{"compound": "uranium disilicide", "space_group": "I4₁/amd, #141", "method": "LDA", "μ_spin(U) [Bohr magnetons]": 1.15}